Simulation summary

According to r²SCAN, LiAc2BiS5 in Cmc21 has a Bi quadrupolar coupling magnitude of 166 MHz and a highest Bi NQR frequency of 27.5 MHz.